DFT results

According to HSE06 + SOC, the interface of InP₀.₅₆₂₅Sb₀.₄₃₇₅ with InAs₀.₆₂₅P₀.₃₇₅ (substrate: GaSb(001)) has a conduction band lineup (InAs₀.₆₂₅P₀.₃₇₅ measured from InP₀.₅₆₂₅Sb₀.₄₃₇₅) of -0.298 eV, a valence band lineup (InP₀.₅₆₂₅Sb₀.₄₃₇₅ measured from InAs₀.₆₂₅P₀.₃₇₅) of 0.303 eV, a calculated energy gap of InP₀.₅₆₂₅Sb₀.₄₃₇₅ of 0.513 eV and a calculated energy gap of InAs₀.₆₂₅P₀.₃₇₅ of 0.517 eV.

At the HSE06 + SOC level, the interface of InAs₀.₄₃₇₅P₀.₅₆₂₅ with In₀.₆₈₇₅Al₀.₃₁₂₅As₀.₁₈₇₅P₀.₈₁₂₅ (substrate: InP(001)) shows a conduction band lineup (In₀.₆₈₇₅Al₀.₃₁₂₅As₀.₁₈₇₅P₀.₈₁₂₅ measured from InAs₀.₄₃₇₅P₀.₅₆₂₅) of 0.530 eV, a valence band lineup (InAs₀.₄₃₇₅P₀.₅₆₂₅ measured from In₀.₆₈₇₅Al₀.₃₁₂₅As₀.₁₈₇₅P₀.₈₁₂₅) of 0.271 eV, a calculated energy gap of InAs₀.₄₃₇₅P₀.₅₆₂₅ of 0.896 eV and a calculated energy gap of In₀.₆₈₇₅Al₀.₃₁₂₅As₀.₁₈₇₅P₀.₈₁₂₅ of 1.697 eV.

At the HSE06 + SOC level, the interface of In₀.₂₅Al₀.₇₅As₀.₃₁₂₅Sb₀.₆₈₇₅ with In₀.₃₁₂₅Al₀.₆₈₇₅As₀.₃₇₅Sb₀.₆₂₅ (substrate: InP(001)) shows a conduction band lineup (In₀.₃₁₂₅Al₀.₆₈₇₅As₀.₃₇₅Sb₀.₆₂₅ measured from In₀.₂₅Al₀.₇₅As₀.₃₁₂₅Sb₀.₆₈₇₅) of 0.0293 eV, a calculated energy gap of In₀.₂₅Al₀.₇₅As₀.₃₁₂₅Sb₀.₆₈₇₅ of 1.18 eV and a calculated energy gap of In₀.₃₁₂₅Al₀.₆₈₇₅As₀.₃₇₅Sb₀.₆₂₅ of 1.17 eV.

According to HSE06 + SOC, the interface of In₀.₃₁₂₅Al₀.₂₅Ga₀.₄₃₇₅As with InP (substrate: InP(110)) has a conduction band lineup (InP measured from In₀.₃₁₂₅Al₀.₂₅Ga₀.₄₃₇₅As) of 0.045 eV, a valence band lineup (In₀.₃₁₂₅Al₀.₂₅Ga₀.₄₃₇₅As measured from InP) of 0.388 eV, a calculated energy gap of In₀.₃₁₂₅Al₀.₂₅Ga₀.₄₃₇₅As of 0.952 eV and a calculated energy gap of InP of 1.384 eV.

According to HSE06 + SOC, Hg0.625Zn0.375Te/CdTe on CdTe(001) has a conduction band lineup (CdTe measured from Hg₀.₆₂₅Zn₀.₃₇₅Te) of 0.607 eV, a valence band lineup (Hg₀.₆₂₅Zn₀.₃₇₅Te measured from CdTe) of 0.373 eV, a calculated energy gap of Hg₀.₆₂₅Zn₀.₃₇₅Te of 0.287 eV and a calculated energy gap of CdTe of 1.266 eV.

At the HSE06 + SOC level, the interface of ZnS₀.₆₈₇₅Te₀.₃₁₂₅ with ZnSe (substrate: ZnSe(110)) shows a conduction band lineup (ZnSe measured from ZnS₀.₆₈₇₅Te₀.₃₁₂₅) of -0.0233 eV, a valence band lineup (ZnS₀.₆₈₇₅Te₀.₃₁₂₅ measured from ZnSe) of 0.386 eV, a calculated energy gap of ZnS₀.₆₈₇₅Te₀.₃₁₂₅ of 1.96 eV and a calculated energy gap of ZnSe of 2.32 eV.

According to HSE06 + SOC, AlAs0.375P0.625/In0.125Ga0.875As0.5625P0.4375 on GaP(001) has a conduction band lineup (In₀.₁₂₅Ga₀.₈₇₅As₀.₅₆₂₅P₀.₄₃₇₅ measured from AlAs₀.₃₇₅P₀.₆₂₅) of 0.528 eV, a valence band lineup (AlAs₀.₃₇₅P₀.₆₂₅ measured from In₀.₁₂₅Ga₀.₈₇₅As₀.₅₆₂₅P₀.₄₃₇₅) of -0.767 eV, a calculated energy gap of AlAs₀.₃₇₅P₀.₆₂₅ of 1.904 eV and a calculated energy gap of In₀.₁₂₅Ga₀.₈₇₅As₀.₅₆₂₅P₀.₄₃₇₅ of 1.666 eV.

At the HSE06 + SOC level, the interface of Al₀.₇₅Ga₀.₂₅Sb with AlAs₀.₂₅Sb₀.₇₅ (substrate: GaSb(001)) shows a conduction band lineup (AlAs₀.₂₅Sb₀.₇₅ measured from Al₀.₇₅Ga₀.₂₅Sb) of -0.194 eV, a valence band lineup (Al₀.₇₅Ga₀.₂₅Sb measured from AlAs₀.₂₅Sb₀.₇₅) of 0.224 eV, a calculated energy gap of Al₀.₇₅Ga₀.₂₅Sb of 1.350 eV and a calculated energy gap of AlAs₀.₂₅Sb₀.₇₅ of 1.380 eV.

At the HSE06 + SOC level, In0.3125Ga0.6875P/In0.0625Al0.9375As0.125P0.875 on GaAs(001) shows a conduction band lineup (In₀.₀₆₂₅Al₀.₉₃₇₅As₀.₁₂₅P₀.₈₇₅ measured from In₀.₃₁₂₅Ga₀.₆₈₇₅P) of -0.440 eV, a valence band lineup (In₀.₃₁₂₅Ga₀.₆₈₇₅P measured from In₀.₀₆₂₅Al₀.₉₃₇₅As₀.₁₂₅P₀.₈₇₅) of 0.398 eV, a calculated energy gap of In₀.₃₁₂₅Ga₀.₆₈₇₅P of 1.960 eV and a calculated energy gap of In₀.₀₆₂₅Al₀.₉₃₇₅As₀.₁₂₅P₀.₈₇₅ of 1.918 eV.

At the HSE06 + SOC level, the interface of Ge with Si₀.₂₅Ge₀.₆₈₇₅Sn₀.₀₆₂₅ (substrate: Si₀.₅Ge₀.₅(001)) shows a conduction band lineup (Si₀.₂₅Ge₀.₆₈₇₅Sn₀.₀₆₂₅ measured from Ge) of -0.140 eV, a valence band lineup (Ge measured from Si₀.₂₅Ge₀.₆₈₇₅Sn₀.₀₆₂₅) of 0.0896 eV, a calculated energy gap of Ge of 0.681 eV and a calculated energy gap of Si₀.₂₅Ge₀.₆₈₇₅Sn₀.₀₆₂₅ of 0.631 eV.

According to HSE06 + SOC, the interface of Si₀.₉₀₆₂₅Sn₀.₀₉₃₇₅ with Si₀.₅₉₃₇₅Ge₀.₃₇₅Sn₀.₀₃₁₂₅ (substrate: Ge(001)) has a conduction band lineup (Si₀.₅₉₃₇₅Ge₀.₃₇₅Sn₀.₀₃₁₂₅ measured from Si₀.₉₀₆₂₅Sn₀.₀₉₃₇₅) of 0.190 eV and a calculated energy gap of Si₀.₅₉₃₇₅Ge₀.₃₇₅Sn₀.₀₃₁₂₅ of 0.652 eV.

At the HSE06 + SOC level, the interface of Zn₀.₀₆₂₅Mg₀.₉₃₇₅S₀.₆₂₅Se₀.₁₂₅Te₀.₂₅ with InP (substrate: InP(110)) (remark: this method failed a lab check: barrier for electrons) shows a conduction band lineup (InP measured from Zn₀.₀₆₂₅Mg₀.₉₃₇₅S₀.₆₂₅Se₀.₁₂₅Te₀.₂₅) of -0.820 eV.

At the HSE06 + SOC level, the interface of Ge with Al₀.₈₇₅Ga₀.₁₂₅As (substrate: Ge(110)) (remark: this method failed a lab check: barrier for electrons) shows a conduction band lineup (Al₀.₈₇₅Ga₀.₁₂₅As measured from Ge) of 0.075 eV.

According to HSE06 + SOC, the interface of Al₀.₈₇₅Ga₀.₁₂₅As₀.₆₂₅P₀.₃₇₅ with In₀.₁₈₇₅Al₀.₈₁₂₅P (substrate: AlP₀.₆₂₅Sb₀.₃₇₅(001)) has a conduction band lineup (In₀.₁₈₇₅Al₀.₈₁₂₅P measured from Al₀.₈₇₅Ga₀.₁₂₅As₀.₆₂₅P₀.₃₇₅) of -0.129 eV, a valence band lineup (Al₀.₈₇₅Ga₀.₁₂₅As₀.₆₂₅P₀.₃₇₅ measured from In₀.₁₈₇₅Al₀.₈₁₂₅P) of 0.238 eV, a calculated energy gap of Al₀.₈₇₅Ga₀.₁₂₅As₀.₆₂₅P₀.₃₇₅ of 1.789 eV and a calculated energy gap of In₀.₁₈₇₅Al₀.₈₁₂₅P of 1.898 eV.

According to HSE06 + SOC, In0.3125Ga0.6875As0.375P0.625/GaAs on In0.125Al0.875As(001) has a conduction band lineup (GaAs measured from In₀.₃₁₂₅Ga₀.₆₈₇₅As₀.₃₇₅P₀.₆₂₅) of -0.0843 eV, a valence band lineup (In₀.₃₁₂₅Ga₀.₆₈₇₅As₀.₃₇₅P₀.₆₂₅ measured from GaAs) of -0.241 eV, a calculated energy gap of In₀.₃₁₂₅Ga₀.₆₈₇₅As₀.₃₇₅P₀.₆₂₅ of 1.46 eV and a calculated energy gap of GaAs of 1.14 eV.

According to HSE06 + SOC, the interface of Si₀.₈₁₂₅Ge₀.₁₈₇₅ with Si (substrate: Si₀.₈₇₅Ge₀.₁₂₅(001)) has a conduction band lineup (Si measured from Si₀.₈₁₂₅Ge₀.₁₈₇₅) of -0.134 eV, a valence band lineup (Si₀.₈₁₂₅Ge₀.₁₈₇₅ measured from Si) of 0.140 eV, a calculated energy gap of Si₀.₈₁₂₅Ge₀.₁₈₇₅ of 1.041 eV and a calculated energy gap of Si of 1.047 eV.

At the a dielectric-dependent hybrid + SOC level, the interface of SrSnO₃ with LaScO₃ (substrate: SrSnO₃(001)) (remark: this method failed a lab check: barrier for electrons) shows a conduction band lineup (LaScO₃ measured from SrSnO₃) of 2.541 eV.

According to HSE06 + SOC, the interface of In₀.₀₆₂₅Al₀.₉₃₇₅Sb with InAs (substrate: InAs(110)) has a conduction band lineup (InAs measured from In₀.₀₆₂₅Al₀.₉₃₇₅Sb) of -1.29 eV, a valence band lineup (In₀.₀₆₂₅Al₀.₉₃₇₅Sb measured from InAs) of 0.329 eV, a calculated energy gap of In₀.₀₆₂₅Al₀.₉₃₇₅Sb of 1.26 eV and a calculated energy gap of InAs of 0.300 eV.

According to HSE06 + SOC, the interface of AlSb with GaSb (substrate: InAs(110)) has a conduction band lineup (GaSb measured from AlSb) of -0.319 eV, a valence band lineup (AlSb measured from GaSb) of -0.424 eV, a calculated energy gap of AlSb of 1.362 eV and a calculated energy gap of GaSb of 0.619 eV. Experiment gives the interface of GaSb with AlSb a conduction band offset of 0.5 eV (AlSb's edge is the higher, superlattice) and a valence band offset of 0.4 eV (in size).

At the HSE06 + SOC level, the interface of In₀.₇₅Al₀.₂₅As₀.₃₇₅Sb₀.₆₂₅ with In₀.₂₅Al₀.₃₇₅Ga₀.₃₇₅Sb (substrate: In₀.₂₅Al₀.₇₅Sb(110)) shows a conduction band lineup (In₀.₂₅Al₀.₃₇₅Ga₀.₃₇₅Sb measured from In₀.₇₅Al₀.₂₅As₀.₃₇₅Sb₀.₆₂₅) of 0.483 eV, a valence band lineup (In₀.₇₅Al₀.₂₅As₀.₃₇₅Sb₀.₆₂₅ measured from In₀.₂₅Al₀.₃₇₅Ga₀.₃₇₅Sb) of -0.118 eV, a calculated energy gap of In₀.₇₅Al₀.₂₅As₀.₃₇₅Sb₀.₆₂₅ of 0.455 eV and a calculated energy gap of In₀.₂₅Al₀.₃₇₅Ga₀.₃₇₅Sb of 0.820 eV.

According to HSE06 + SOC, the interface of Si₀.₉₀₆₂₅Sn₀.₀₉₃₇₅ with Si₀.₇₅Ge₀.₂₅ (substrate: Si(001)) has a conduction band lineup (Si₀.₇₅Ge₀.₂₅ measured from Si₀.₉₀₆₂₅Sn₀.₀₉₃₇₅) of 0.108 eV, a calculated energy gap of Si₀.₉₀₆₂₅Sn₀.₀₉₃₇₅ of 0.693 eV and a calculated energy gap of Si₀.₇₅Ge₀.₂₅ of 0.935 eV.

At the a dielectric-dependent hybrid + SOC level, the interface of β-AlGaO₃ with β-Al₁.₅In₀.₅O₃ (substrate: β-AlGaO₃(001)) shows a conduction band lineup (β-Al₁.₅In₀.₅O₃ measured from β-AlGaO₃) of -0.221 eV, a calculated energy gap of β-AlGaO₃ of 6.349 eV and a calculated energy gap of β-Al₁.₅In₀.₅O₃ of 6.143 eV.

At the HSE06 + SOC level, Si0.71875Ge0.28125/Si0.875Sn0.125 on Ge(001) shows a conduction band lineup (Si₀.₈₇₅Sn₀.₁₂₅ measured from Si₀.₇₁₈₇₅Ge₀.₂₈₁₂₅) of 0.0572 eV, a valence band lineup (Si₀.₇₁₈₇₅Ge₀.₂₈₁₂₅ measured from Si₀.₈₇₅Sn₀.₁₂₅) of 0.0208 eV and a calculated energy gap of Si₀.₇₁₈₇₅Ge₀.₂₈₁₂₅ of 0.556 eV.

At the HSE06 + SOC level, the interface of Ge with Si (substrate: Si₀.₀₉₃₇₅Ge₀.₉₀₆₂₅(001)) shows a conduction band lineup (Si measured from Ge) of -0.755 eV, a valence band lineup (Ge measured from Si) of 0.570 eV, a calculated energy gap of Ge of 0.712 eV and a calculated energy gap of Si of 0.527 eV. Measurements on the interface of Si with Ge find a conduction band offset of 0.24 eV (in size, 298 K, n-Ge on p-Si heterojunction, capacitance-voltage) and a valence band offset of 0.4 eV (Ge's edge is the higher, (111) face, thin Si overlayer on (111) Ge, probably not pseudomorphic, photoemission spectroscopy).